Computed values

formula & symmetry & theory & cell volume [Å³] & number of atoms in the cell \\
\hline
orthorhombic Li₂NiVF₇ & Imma & PBE+U & 531.1 & 44 \\